Compound; Space group; Theory; Reflectivity for light of wavelength 450 nm [%]; Reflectivity for light of wavelength 550 nm [%]; Reflectivity for light of wavelength 633 nm [%]; Reflectivity for light of wavelength 650 nm [%]
tetragonal La2PdGa3Ge4; P-4m2, tetragonal; DFT (r2SCAN); 59; 60; 60; 60